* orthorhombic barium manganese tin selenide BaMnSnSe4 (space group Fdd2, no. 43): r2SCAN+rVV10 hole effective mass along the b axis 5.2 mₑ, mh* (∥ c) 6.9 mₑ, hole effective mass along the a axis 32 mₑ
* rhombohedral zinc scandium gallium oxide Zn3ScGaO6 (space group R3m, no. 160): r²SCAN (remark: signs depend on the cell's orientation) Pockels tensor component r51 -0.46 pm/V, Pockels tensor component r13 -0.45 pm/V, Pockels tensor component r33 -0.22 pm/V, Pockels tensor component r22 -0.20 pm/V
* monoclinic CrP2O6 (space group C2/c, no. 15): r2SCAN+U calculated Eg 3.62 eV
* hexagonal cesium zinc fluoride CsZn3F9 (space group P6/mmm, no. 191): r²SCAN occupation n_5p per Cs atom 6.0, centre of gravity of the occupied Cs 5p states with respect to the Fermi energy -4.61 eV, occupation n_3d per Zn atom 9.7, centre of gravity of the occupied Zn 3d states with respect to the Fermi energy -4.21 eV, occupation n_2p per F atom 5.7, centre of gravity of the occupied F 2p states with respect to the Fermi energy -2.10 eV